Crystal & Space group & Case & Theory & Remark & Midgap formation energy [eV] \\
\hline
Hf$_3$SiO$_8$ & I$\bar{4}$2m, tetragonal & hafnium vacancy (V$_{Hf}$), 4d site at (0, 0.5, 0.25), at the chemical potential limit giving the lowest defect formation energy & r2SCAN with HSE06 band edges & further charges may be stable & 1.51 \\
In$_6$MoO$_{12}$ & R$\bar{3}$, rhombohedral & magnesium-on-indium substitution (Mg$_{In}$), under the most favorable growth conditions for the defect & r2SCAN with HSE06 band edges & - & 1.22 \\
chalcopyrite-type CuPN$_2$ & - & lithium at an interstitial site (Li$_{i}$), chemical potentials set by the host's decomposition products & r2SCAN with HSE06 band edges & - & 3.94 \\
WMoSe$_2$S$_2$ & P$\bar{6}$m2, hexagonal & hydrogen at an interstitial site (H$_{i}$), under the most favorable growth conditions for the defect & r2SCAN+rVV10 with HSE06 band edges & - & 1.47 \\
Li2(OH)I & Pnma & I vacancy, in the growth that favours it most & r2SCAN with HSE06 band edges & - & 1.49 \\
alpha-TeO2 & P41212 & Ho on Te's site, in the growth that favours it most & r2SCAN with HSE06 band edges & - & 1.04 \\
BaSn2O2(OH)2 & P21/m & S on O's site, site 2e at 0.79 0.25 0.71, in equilibrium with the phases into which the crystal would decompose & r2SCAN+rVV10 with HSE06 band edges & further charges may be stable & 0.78 \\
MgB12C2 & Imma & N on C's site, in the growth that favours it most & r2SCAN with HSE06 band edges & - & 2.00 \\
barium zirconium borate & R$\bar{3}$, rhombohedral & oxygen vacancy (V$_{O}$), under the most favorable growth conditions for the defect & r2SCAN with HSE06 band edges & further charges may be stable & 1.43 \\
Sr2Zn2O2SeS & P3m1 & Fe on Zn's site, site 1c at 2/3 1/3 0.26, in the growth that favours it most & r2SCAN with HSE06 band edges & - & 0.45 \\
stannite copper zinc silicon sulfide & - & iron-on-zinc substitution (Fe$_{Zn}$), under the most favorable growth conditions for the defect & r2SCAN with HSE06 band edges & further charges may be stable & -0.08 \\
1T-platinum disulfide & - & interstitial sulfur (S$_{i}$), under the most favorable growth conditions for the defect & r2SCAN+rVV10 with HSE06 band edges & further charges may be stable & 1.97 \\
tetragonal Rb3PdH5 & P4/mbm, No. 127 & rubidium-site potassium, site 4h at 0.18 0.68 0.5, in equilibrium with the phases into which the crystal would decompose & r2SCAN with HSE06 band edges & - & -0.02 \\
BaTeS3 & Pnma & Te vacancy, in the growth that favours it most & r2SCAN+rVV10 with HSE06 band edges & - & 0.76 \\
SrCuSb & P63/mmc & interstitial Cu, in the growth that favours it most & r2SCAN+rVV10 with HSE06 band edges & - & 2.15 \\
hexagonal La3CuSnSe7 & P6_3, No. 173 & tin-site cobalt, in the growth that favours it most & r2SCAN+rVV10 with HSE06 band edges & - & 0.48 \\
LaCuS$_2$ & P2$_1$/c, monoclinic & chlorine-on-sulfur substitution (Cl$_{S}$), 4e site at (0.42, 0.12, 0.72), most favorable growth conditions for the defect & r2SCAN with HSE06 band edges & further charges may be stable & 0.86 \\
AgCd2AlO4 & I-42m & Cd on Ag's site, in equilibrium with the phases into which the crystal would decompose & r2SCAN with HSE06 band edges & further charges may be stable; Its formation energy is below zero at every Fermi level, so either the crystal takes up this defect in bulk, or a competing phase that would limit it isn't listed & -0.80 \\
Sr$_2$Zr$_3$O$_8$ & C2/m, monoclinic & chlorine-on-oxygen substitution (Cl$_{O}$), 4i site, fractional coordinates 0.4, 0, 0.55, growth regime where this defect forms most readily & r2SCAN with HSE06 band edges & further charges may be stable & -0.54 \\
orthorhombic dicalcium stannide & - & antimony-on-tin substitution (Sb$_{Sn}$), under the most favorable growth conditions for the defect & r2SCAN with HSE06 band edges & further charges may be stable & 0.09 \\
strontium yttrium oxide & Fd$\bar{3}$m, cubic & yttrium vacancy (V$_{Y}$), under the most favorable growth conditions for the defect & r2SCAN with HSE06 band edges & - & 2.10 \\
kesterite Ag$_2$ZnSiSe$_4$ & - & antisite zinc on the silicon sublattice (Zn$_{Si}$), under the most favorable growth conditions for the defect & r2SCAN with HSE06 band edges & further charges may be stable & 0.98 \\
NdMoO$_4$Br & P$\bar{1}$, triclinic & zirconium-on-neodymium substitution (Zr$_{Nd}$), 2i site, fractional coordinates 0.1, 0.36, 0.23, growth regime where this defect forms most readily & r2SCAN with HSE06 band edges & further charges may be stable & 1.44 \\
Cd$_3$BeTe$_4$ & I$\bar{4}$2m, tetragonal & nitrogen-on-tellurium substitution (N$_{Te}$), under the most favorable growth conditions for the defect & r2SCAN+rVV10 with HSE06 band edges & - & 3.53 \\
C$_6$H$_{11}$N$_3$ & C2/c, monoclinic & hydrogen vacancy (V$_{H}$), at (0.25, 0.42, 0.23), Wyckoff 8f, μ$_i$ from equilibrium with the crystal's decomposition phases & r2SCAN+rVV10 with HSE06 band edges & - & 1.34 \\
sodium monophosphide & P2$_1$2$_1$2$_1$, orthorhombic & selenium-on-phosphorus substitution (Se$_{P}$), 4a position (0.15, 0.18, 0.12), optimal growth conditions for forming this defect & r2SCAN with HSE06 band edges & - & 2.05 \\
CaBiO(CO3)F & Pcca & F on O's site, site 4d at 0.25 0 0.0, in the growth that favours it most & r2SCAN with HSE06 band edges & The perfect crystal gains by a distortion that a defect or a carrier set off in another calculation, so it is probably unstable at 0 K, and these numbers are for the undistorted form & -0.30 \\
hafnium titanate & P$\bar{1}$, triclinic & fluorine-on-oxygen substitution (F$_{O}$), 2i site, fractional coordinates 0.22, 0.08, 0.88, growth regime where this defect forms most readily & r2SCAN with HSE06 band edges & - & -1.09 \\
wurtz-stannite Cu$_2$CdSiSe$_4$ & - & cadmium vacancy (V$_{Cd}$), under the most favorable growth conditions for the defect & r2SCAN with HSE06 band edges & further charges may be stable & 0.75 \\
Zn$_2$SnSiAs$_4$ & I$\bar{4}$, tetragonal & antisite tin on the zinc sublattice (Sn$_{Zn}$), 2a position (0, 0, 0), optimal growth conditions for forming this defect & r2SCAN with HSE06 band edges & - & 0.96 \\
In2AlSb3 & I-4m2 & Sb vacancy, site 2c at 0 0.5 0.25, in the growth that favours it most & r2SCAN+rVV10 with HSE06 band edges & further charges may be stable & 1.88 \\
xenotime-type scandium arsenate & - & oxygen vacancy (V$_{O}$), under the most favorable growth conditions for the defect & r2SCAN with HSE06 band edges & further charges may be stable & 0.63 \\